RhBiS (P2_13) by r2SCAN meta-GGA -> lowest optical-branch frequency at the BZ center (negative for an imaginary mode) 81.97 cm-1, linear CTE α_avg (300 K) 8.384 ppm/°C, heat-capacity-weighted average of the mode Grüneisen parameters at room temperature 1.541, isobaric heat capacity at room temperature 70.14 J/(mol K), entropy at 298.15 K 94.23 J/(mol K)
TaNi2Se3 (P21/m) by r²SCAN+rVV10 -> energy above the convex hull 14 meV atom⁻¹, atomisation energy per atom 4.98 eV/atom, electronic density of states at the Fermi level N(E_F) 0.47 per eV per atom, band-structure Sommerfeld coefficient γ_band 6.66 mJ/(mol K²), ρ_calc 7.72 g/cm^3, heat of formation with spin-orbit effects included -0.601 eV/atom
PbGeSbO6 (P-31c) by r2SCAN meta-GGA -> energy above the convex hull 54 meV atom⁻¹, atomisation energy per atom 4.41 eV/atom, electronic density of states at the Fermi level N(E_F) 0.24 per eV per atom, band-structure Sommerfeld coefficient γ_band 5.04 mJ/(mol K²), ρ_calc 7.26 g/cm^3, heat of formation with spin-orbit effects included -1.453 eV/atom
Sr2Pt3CuZn4 (P-4m2) by r2SCAN meta-GGA -> energy above the convex hull 25 meV atom⁻¹, atomisation energy per atom 3.66 eV/atom, electronic density of states at the Fermi level N(E_F) 0.35 per eV per atom, band-structure Sommerfeld coefficient γ_band 8.2 mJ/(mol K²), ρ_calc 9.35 g/cm^3, heat of formation with spin-orbit effects included -0.595 eV/atom
Co4Al13 (C2/m) by r2SCAN meta-GGA -> energy above the convex hull 49 meV atom⁻¹, atomisation energy per atom 4.16 eV/atom, electronic density of states at the Fermi level N(E_F) 0.22 per eV per atom, band-structure Sommerfeld coefficient γ_band 8.8 mJ/(mol K²), ρ_calc 4.11 g/cm^3 [observed: Co4Al13 (orthorhombic, Pmn21): density 3.966 g/cm³ (single crystal, X-ray)]
SnIr2Te6 (C2/m) by r²SCAN+rVV10 -> energy above the convex hull 106 meV atom⁻¹, atomisation energy per atom 3.95 eV/atom, electronic density of states at the Fermi level N(E_F) 0.40 per eV per atom, band-structure Sommerfeld coefficient γ_band 8.37 mJ/(mol K²), ρ_calc 8.59 g/cm^3, heat of formation with spin-orbit effects included -0.194 eV/atom
Y3Al4Sn2 (P-62m) by r2SCAN meta-GGA -> energy above the convex hull 58 meV atom⁻¹, atomisation energy per atom 4.24 eV/atom, electronic density of states at the Fermi level N(E_F) 0.49 per eV per atom, band-structure Sommerfeld coefficient γ_band 10.44 mJ/(mol K²), ρ_calc 5.03 g/cm^3, heat of formation with spin-orbit effects included -0.544 eV/atom
AsS2 (P2_1) by r²SCAN+rVV10 -> vib. entropy (50 K) 11.7 J/(mol K), vib. entropy (100 K) 31.8 J/(mol K), vib. entropy (200 K) 66.6 J/(mol K), vib. entropy (298 K) 92.1 J/(mol K), vib. entropy (600 K) 141.3 J/(mol K), vib. entropy (1000 K) 178.8 J/(mol K)